Calculated properties

LaIr₂Ga₃ in Cmcm was studied in r2SCAN, where its distance between the nearest iridium and gallium atoms equals 2.49 Å and its distance between the nearest lanthanum and gallium atoms equals 3.12 Å. Within r2SCAN, CaPd₄Sn₆ in I-42m is found to have a distance between the nearest palladium and tin atoms of 2.64 Å and a distance between the nearest calcium and palladium atoms of 3.18 Å. SrFe₃Cl₁₂ in R3c was studied in r²SCAN+U+rVV10, where its distance between the nearest iron and chlorine atoms equals 2.15 Å and its distance between the nearest strontium and chlorine atoms equals 2.97 Å. CrVMo₂O₆ in R3 was studied in r²SCAN+U, where its distance between the nearest chromium and oxygen atoms equals 1.98 Å, its distance between the nearest vanadium and oxygen atoms equals 1.99 Å and its distance between the nearest molybdenum and oxygen atoms equals 2.11 Å. Within r2SCAN, FeRhCu₂ in I-4m2 is found to have a distance between the nearest iron and copper atoms of 2.58 Å, a distance between the nearest iron and rhodium atoms of 2.58 Å and a distance between the nearest rhodium and copper atoms of 2.58 Å. V₄MoS₈ in P6₃/mmc was studied in r2SCAN, where its distance between the nearest vanadium and sulfur atoms equals 2.32 Å and its distance between the nearest molybdenum and sulfur atoms equals 2.43 Å. Ir₂MoAl in P4/mmm was studied in r2SCAN, where its distance between the nearest iridium and aluminum atoms equals 2.58 Å and its distance between the nearest iridium and molybdenum atoms equals 2.75 Å. CuNi2SbO6 in P1 was studied in r²SCAN+U, where its distance between the nearest nickel and oxygen atoms equals 1.91 Å, its distance between the nearest copper and oxygen atoms equals 1.94 Å and its distance between the nearest antimony and oxygen atoms equals 1.95 Å.